DFT results

We ran r²SCAN+rVV10 on KPbRhCl6 (space group #163) and found that its average QTAIM atomic volume of K is 21.3 Å3, its average QTAIM atomic volume of Pb is 25.5 Å3, its average QTAIM atomic volume of Rh is 13.2 Å3 and its average QTAIM atomic volume of Cl is 31.8 Å3.